C10H9N3O2 (space group P21); r2SCAN+SOC; SOC-induced valence-band spin splitting: 0.00 meV; energy separation of the spin-split conduction bands: 0.00 meV